DFT results

| Compound | Space group | Method | Shear modulus [GPa] | Young's modulus [GPa] | Poisson ratio | Density [g/cm³] | Hydrostatic bulk modulus [GPa] | Universal anisotropy index |
|---|---|---|---|---|---|---|---|---|
| RuCaO₄ | Pbcn, no. 60 | r2SCAN | 22.0 | 60.9 | 0.38 | 4.32 | 77.7 | 4.8 |